crystal; space group; functional; calculated VBM–CBM gap [eV]
TiCaGe2O7; C2, #5; GW (G0W0 from r2SCAN); 5.70